Computed values

| Formula | Symmetry | Functional | Result |
|---|---|---|---|
| La2YZn2Ga2 | R-3m | DFT-r2SCAN | La 5d projected DOS at the Fermi level (states/eV per La atom) 1.03; La 4f projected DOS at the Fermi level (states/eV per La atom) 0.16; Y 4d projected DOS at the Fermi level (states/eV per Y atom) 1.34; Zn 3d projected DOS at the Fermi level (states/eV per Zn atom) 0.013; Ga 4s projected DOS at the Fermi level (states/eV per Ga atom) 0.015; Ga 4p projected DOS at the Fermi level (states/eV per Ga atom) 0.23 |
| Ga3Ir2Sr3 | Cmcm | DFT-r2SCAN | Sr 4d projected DOS at the Fermi level (states/eV per Sr atom) 0.47; Ir 5d projected DOS at the Fermi level (states/eV per Ir atom) 0.54; Ga 4s projected DOS at the Fermi level (states/eV per Ga atom) 0.037; Ga 4p projected DOS at the Fermi level (states/eV per Ga atom) 0.63 |
| Zr2Cr4Zn3C3 | C2/c | DFT-r2SCAN | Zr 4d projected DOS at the Fermi level (states/eV per Zr atom) 0.45; Cr 3d projected DOS at the Fermi level (states/eV per Cr atom) 0.73; Zn 3d projected DOS at the Fermi level (states/eV per Zn atom) 0.015; C 2p projected DOS at the Fermi level (states/eV per C atom) 0.12 |
| BaCoIrP2 | I-4m2 | DFT-r2SCAN | Ba 5d projected DOS at the Fermi level (states/eV per Ba atom) 0.64; Co 3d projected DOS at the Fermi level (states/eV per Co atom) 0.70; Ir 5d projected DOS at the Fermi level (states/eV per Ir atom) 0.42; P 3p projected DOS at the Fermi level (states/eV per P atom) 0.33 |